Simulation summary

Compound  Symmetry  Theory  Bulk modulus K [GPa]
Ti2Cu3Si  No. 194  r2SCAN  161
YThB5  No. 15  r2SCAN  134
CaIn6Sn2  P-3m1  r2SCAN  43
Au2ZrGe  No. 123  r2SCAN  133
ZnWN2  P63/mmc  r2SCAN  289
La2FeNiO6  No. 148  PET-OMat-S (machine-learned potential)  147
Sc2Cu3Al  P63/mmc  r2SCAN  111
FeCoSi2  No. 8  r2SCAN  235